Q: What does AFQMC on the volume (with the RPA's size correction) give for LiCdPS4 (I-4)?
A: The auxiliary-field QMC bulk modulus B is 30.4 GPa, the V_AFQMC is 22.97 A^3/atom and the AFQMC volume correction is -2.5 %.